PET-MAD-S 1.6 (machine-learned potential) run on Ca2Zn2In in Immm finished: unit cell volume = 241.5 Å³, number of atoms in the cell = 10, volume per atom = 24.15 Å³
PBEsol run on Ag₂PbTe₃ in Cmc2₁, #36 finished: conventional cell volume = 802.5 Å³, number of formula units Z = 4, volume per atom = 33.44 Å³
LDA run on BaCuCoAs2 in F222 finished: unit-cell volume = 384.2 Å³, number of formula units Z = 4, volume per atom = 19.21 Å³
PBEsol run on InAgO in Cmme, #67 finished: unit cell volume = 214.3 Å³, number of formula units Z = 4